[r2SCAN+rVV10] Be9Te6Se2Br2 [Cmm2]: total magnetic moment = 0.00 μB/formula unit
[PBEsol] Fe2CoPt [P2/m] (remark: another spin order may be lower): magnetic moment = 7.47 μB/formula unit
[PBE] Ni2AlSi3 [Pn-3m]: magnetic moment = 0.00 μB/formula unit
[r2SCAN] Ta2W2Co2PbSn [Pmma]: net magnetic moment = 0.00 μB per formula unit
[MS-B86bl] Co4PtNi [P6/mmm]: net magnetic moment = 8.85 μB per formula unit
[r2SCAN] PtZn4 [I4/m]: total spin moment = 0.00 μB/formula unit
[r2SCAN+rVV10] Zn5S3F4 [P21212]: net magnetic moment = 0.00 μB/formula unit
[r2SCAN] NaMoF4 [C2/c]: net moment m per formula unit = 0.00 μ_B
[r2SCAN] SrCoZnIn4 [P4/mmm]: net magnetisation = 0.00 μB per formula unit
[rMS-RPBEl] Sc2FeCo [P4/mmm] (remark: doubtful: the run may have ended in a false, metastable or unconverged electronic or spin state): total magnetic moment = 0.06 μB per formula unit
[r2SCAN+U] Cu2ZnMn(AsO4)2 [P-1]: magnetic moment = 0.00 μB/formula unit
[r2SCAN] Fe4C [P312]: magnetic moment = 9.84 μB/formula unit